Calculated properties

crystal & space group & system & theory & remark & result \\
\hline
orthorhombic LaLuAg$_2$Cu$_2$Zn$_6$ & Imm2, no. 44 & - & HSE & - & calculated E$_g$ 0.0 eV \\
triclinic C$_{17}$H$_{12}$ClNO & P-1, no. 2 & - & r²SCAN+rVV10 & - & VB1–VB2 splitting 0.01 eV \\
monoclinic V$_6$O$_5$F$_{19}$ & Cm, no. 8 & - & r²SCAN+U+rVV10 & - & ρ 3.48 g/cm3 \\
cubic Cs$_2$Mg$_2$Be$_3$F$_{12}$ & P2$_1$3, no. 198 & - & G0W0@r²SCAN & - & calculated smallest vertical QP gap minus fundamental QP gap (G₀W₀ without e–h interaction) 0.00 eV \\
R-3m CaCN2(11-20) on Pm-3m BaSnO3(110) & - & - & r²SCAN+rVV10 & - & interfacial work of separation 1.33 J/m²; shortest nearest-neighbor distance across the interface 2.11 Å; interface dipole -1.09 eV \\
CrRuO4 & I41md, tetragonal & - & r²SCAN & - & average spin moment per Cr atom including induced moments 2.43 Bohr magnetons; average spin moment per Ru atom including induced moments 2.42 Bohr magnetons \\
(210)-oriented cubic Cs$_3$SbS$_3$ surface & P2$_1$3, no. 198 & Cs-terminated, with 2 S beneath, from the bulk band edges & r²SCAN+rVV10 & - & surface ionisation energy 4.1 eV \\
tetragonal BaRuP & P4/nmm, no. 129 & - & MACE-MPA-0 (machine-learned potential) & - & minimum optical phonon frequency ω$_{min}$ at the Γ point (imaginary modes negative) 56.35 cm^-1 \\
trigonal SrHgZnF$_6$ & P-31c, no. 163 & - & r²SCAN & - & number of electrons in occupied 5d states per Hg atom 9.9; centre of gravity of the occupied Hg 5d states with respect to the top of the valence band -3.63 eV; number of electrons in occupied 3d states per Zn atom 10; centre of gravity of the occupied Zn 3d states with respect to the top of the valence band -2.62 eV; number of electrons in occupied 2p states per F atom 5.8; centre of gravity of the occupied F 2p states with respect to the top of the valence band -2.24 eV \\
Sr2Zn7F18 & P-1 & - & HSE & - & calculated E$_g$ 6.7 eV \\
trigonal AgGa$_8$Al$_6$ & P-3, no. 147 & - & r²SCAN & - & bandwidth of hyperbolic dispersion 0.00 eV; absorptive part ε$_2$ of the interband dielectric function averaged from 800 to 2500 nm 93 \\
KZnB3O6 & P-1, triclinic & - & r²SCAN & - & B–O nearest-neighbor distance 1.33 Å; Zn–O nearest-neighbor distance 1.89 Å; K–O nearest-neighbor distance 2.65 Å \\
tetragonal CaRuPF & P4/nmm, no. 129 & 99Ru Mössbauer spectrum & r²SCAN & - & Ru Mössbauer isomer shift with respect to ruthenium metal -0.35 mm/s; Ru quadrupole interaction eQV_zz 0.49 mm/s; principal component of the electric field gradient at the ruthenium site 6.31 ×10²¹ V/m²; Ru-site field-gradient asymmetry parameter 0.00 \\
monoclinic ordered Mg$_{0.5}$Hg$_{0.5}$MnTe$_2$ & Pm, no. 6 & - & vdW-DF2 & not the ground state & net magnetic moment μ 1.2 μB/atom \\
tetragonal La$_2$FeAuC & P4/mmm, no. 123 & - & r²SCAN & metallic, and in good metals electrons carry most of the heat & bulk-to-shear modulus ratio 2.22; speed of longitudinal sound waves 4.09 km/s; shear-wave speed c$_s$ 2.17 km/s; Debye velocity 2.42 km/s; Debye characteristic temperature 259 K; minimum lattice thermal conductivity κ$_{min}$ 0.60 W/mK \\
monoclinic Ca$_2$Sc$_3$GaTe$_8$ & Pm, no. 6 & constrained to the Ca$_2$Al$_3$GaTe$_8$ lattice & GGA-PBEsol & - & minimum optical phonon frequency ω$_{min}$ at the Γ point (imaginary modes negative) -41.30 cm^-1 \\
rhombohedral NaRaSc(BO$_3$)$_2$ & R-3, no. 148 & - & r²SCAN & - & electron effective mass in the ab plane 0.83 m_0; conduction-band effective mass along c 0.82 m_0 \\
Pd8Au2Sn & C2/m & - & r²SCAN & - & shortest Pd–Pd bond length 2.77 Å; Pd–Sn nearest-neighbor distance 2.77 Å; Pd–Au nearest-neighbor distance 2.78 Å \\
rhombohedral Fe$_3$ZnC & R-3m, no. 166 & - & r²SCAN & - & Raman scattering efficiency of the most intense mode 0 ×10⁻⁹ per cm per sr; Raman efficiency summed over all modes 0 ×10⁻⁹ per cm per sr \\
α-GaN & - & Ga-site Na (NaGa) & DD-RSH-CAM & - & zero-phonon energy for electron capture at a centre of charge -1 1.84 eV; lattice relaxation energy for electron capture by the -1 charge state 0.62 eV; mean phonon energy ħω for electron capture at q = -1 58 meV; lower-bound Huang-Rhys factor for capture of an electron by the defect with charge -1 10.8; classical electron capture barrier for charge state -1 0.59 eV; luminescence band maximum for radiative capture of an electron by the defect with charge -1 1.21 eV \\
Ra4Au3 & C2/m & - & r²SCAN & - & bare Drude plasma energy 2.53 eV; lowest principal unscreened plasma frequency 2.22 eV; energy of the lowest-lying plasmon 3.17 eV; spectral width of the transmission window above the plasmon 0.00 eV; plasmonic figure of merit −ε′/ε″ at 633 nm 0.78; solar absorptance of an opaque sample 43 % \\
monoclinic Al$_{12}$Co$_2$Ni & C2/m, no. 12 & - & PET-OMat-S (machine-learned potential) & - & formation enthalpy -0.2 eV atom⁻¹ \\
tetragonal La$_2$Ni$_3$PtGa$_4$ & P-4m2, no. 115 & - & r²SCAN & - & ⟨q$_{Bader}$⟩(La) 1.55 e; ⟨q$_{Bader}$⟩(Ni) -0.58 e; ⟨q$_{Bader}$⟩(Pt) -1.24 e; ⟨q$_{Bader}$⟩(Ga) -0.03 e \\
K2PtCl4(100)/BiSe2(10-1) interface & - & - & r²SCAN+rVV10 & - & interfacial work of separation 0.33 J/m²; shortest nearest-neighbor distance across the interface 3.16 Å; interface dipole -1.36 eV \\
tetragonal Ni$_7$Si$_2$Sb & I4/mmm, no. 139 & - & r²SCAN & - & plasma energy 4.18 eV; root-mean-square Fermi velocity 4.20 ×10⁵ m/s; interconnect figure of merit ρλ 12.7 ×10⁻¹⁶ Ω m²; ω$_p$,min 4.14 eV; maximum plasma frequency 4.20 eV; resistivity scaling figure of merit ρλ for the best axis 12.3 ×10⁻¹⁶ Ω m² \\
triclinic Bi$_2$CuS$_3$ & P-1, no. 2 & - & HSE & - & calculated smallest direct band-gap energy E$_g$,dir 1.04 eV; calculated E$_g$^SOC 0.54 eV; calculated E$_g$^dir (with SOC) 0.87 eV \\
monoclinic CsRbHgCl$_4$ & P2$_1$/m, no. 11 & - & r²SCAN+rVV10 & - & principal component of the electric field gradient at the cesium site -2.84 ×10²¹ V/m²; Cs-site field-gradient asymmetry parameter 0.54; absolute value of eQV_zz/h at the cesium nucleus 0.235 MHz; highest pure quadrupole resonance frequency of cesium 0.049 MHz; principal component of the electric field gradient at the rubidium site -3.71 ×10²¹ V/m²; Rb-site field-gradient asymmetry parameter 0.63 \\
monoclinic Bi$_5$Al$_2$O$_{12}$ & C2/m, no. 12 & - & r²SCAN & - & Fermi-level DOS including spin-orbit effects 0.31 per eV per atom \\
orthorhombic Ta$_5$Ga$_{13}$ & Cmmm, no. 65 & - & r²SCAN & - & reflectivity for light of wavelength 450 nm 52 %; reflectivity for light of wavelength 550 nm 49 %; reflectivity for light of wavelength 633 nm 49 %; reflectivity for light of wavelength 650 nm 49 % \\
ZrSe2 on GeS & - & - & r²SCAN+rVV10 & - & binding energy between the layers 16.7 meV/Å²; interlayer separation 3.23 Å; interface dipole 0.127 eV \\
trigonal Na$_2$Al$_2$O(BO$_3$)$_2$ & P-31c, no. 163 & - & r²SCAN & - & electron effective mass in the ab plane 0.56 m_0; conduction-band effective mass along c 0.48 m_0 \\
monoclinic TlS$_2$IO$_8$ & C2/m, no. 12 & - & r²SCAN & - & effective electron mass in the b direction 0.60 m_0; electron effective mass at 12° from c* 5.4 m_0; electron mass 12° off the a-axis 35 m_0 \\